DFT results

[r2SCAN] Ba4Mg3In (space group P4/mmm): shear modulus G = 12.0 GPa, Young's modulus = 29.6 GPa, Poisson's ratio (μ) = 0.23, theoretical density = 3.73 g cm⁻³, bulk modulus (K) = 18.4 GPa, universal anisotropy index A^U = 1.8
[r2SCAN+U] cesium cobaltinitrite (Cs3Co(NO2)6) (space group No. 202): shear modulus G = 10.6 GPa, Young's modulus = 27.0 GPa, Poisson's ratio (μ) = 0.28, theoretical density = 3.45 g cm⁻³, bulk modulus (K) = 20.4 GPa, universal anisotropy index A^U = 0.90
[r2SCAN+rVV10] As2Te2S (space group No. 2): shear modulus G = 9.2 GPa, Young's modulus = 23.8 GPa, Poisson's ratio (μ) = 0.29, theoretical density = 4.91 g cm⁻³, bulk modulus (K) = 17.5 GPa, universal anisotropy index A^U = 2.8
[r2SCAN] CrNbP (space group No. 62): shear modulus G = 133 GPa, Young's modulus = 330 GPa, Poisson's ratio (μ) = 0.24, theoretical density = 7.14 g cm⁻³, bulk modulus (K) = 213 GPa, universal anisotropy index A^U = 0.19
[r2SCAN] CoNbTi2 (space group No. 123): shear modulus G = 49.4 GPa, Young's modulus = 134 GPa, Poisson's ratio (μ) = 0.35, theoretical density = 6.63 g cm⁻³, bulk modulus (K) = 147 GPa, universal anisotropy index A^U = 2.3
[r2SCAN] Pd6ScTe (space group No. 123): shear modulus G = 49.9 GPa, Young's modulus = 135 GPa, Poisson's ratio (μ) = 0.35, theoretical density = 10.4 g cm⁻³, bulk modulus (K) = 149 GPa, universal anisotropy index A^U = 0.20
[r2SCAN] ScAl3N4 (space group Cm): shear modulus G = 90 GPa, Young's modulus = 233 GPa
[r2SCAN+rVV10] SbAsTe3 (space group Pnma): shear modulus G = 9.6 GPa, Young's modulus = 25.6 GPa, Poisson's ratio (μ) = 0.34, theoretical density = 5.98 g cm⁻³, bulk modulus (K) = 23.7 GPa, universal anisotropy index A^U = 3.8